Crystal; Symmetry; Functional; Result
triclinic Sr6Al3GaAs8; P1, No. 1; PBEsol; "volume of the unit cell 475.3 Å³; number of formula units Z 1"
Ag3In3SnSb; Pm; r2SCAN; "unit cell volume 191.5 Å³; number of atoms in the cell 8; volume per atom 23.94 Å³"
CsRbTl2Cl6; F-43m; r2SCAN; "unit cell volume 1379 Å³; number of atoms in the cell 40"
Cs2LiCdF6; Fm-3m; r2SCAN; "volume of the unit cell 656.0 Å³; number of atoms in the cell 40; volume per atom 16.40 Å³"
Bi2ZnO4; P42/mbc; r2SCANh; "unit-cell volume 449.7 Å³; number of atoms in the cell 28; volume per atom 16.06 Å³"
trigonal LaBi2Te3I3; P31m, No. 157; HSE06+D3; "conventional cell volume 337.2 Å³; number of formula units Z 1"
monoclinic CsCrBr2Cl; Cc, No. 9; r2SCAN+rVV10; "cell volume V (Z = 8) 1169 Å³; volume per atom 29.23 Å³"
cubic NbP; F-43m, No. 216; r2SCAN; "unit-cell volume (8 atoms) 172.3 Å³; volume per atom 21.54 Å³"
trigonal K6Li8Sb3; P-3m1, No. 164; r2SCAN; "unit-cell volume (17 atoms) 626.3 Å³; volume per atom 36.84 Å³"
monoclinic C6F6; P21/c, No. 14; rVV10; "conventional cell volume 284.2 Å³; number of formula units Z 2"
alpha-GeTe; R3m; rev-vdW-DF2; "conventional cell volume (hexagonal axes) 165.5 Å³; number of atoms in the cell 6"
cubic In; Pm-3m, No. 221; r2SCAN+D3(BJ); cell volume (1 atom) 27.55 Å³
monoclinic HgSb2Se4; C2/m, No. 12; r2SCAN+rVV10; "unit cell volume 780.4 Å³; number of atoms in the cell 28"
tetragonal K2OsMoO6; P4/mmm, No. 123; PET-OMat-S (machine-learned potential); conventional cell volume (Z = 1) 122.8 Å³
monoclinic Sr2AgGe2; C2/m, No. 12; r2SCAN; unit cell volume (20 atoms) 535.3 Å³
monoclinic NbSnTeS2Se; Cm, No. 8; rVV10; "volume of the unit cell 653.0 Å³; number of atoms in the cell 24"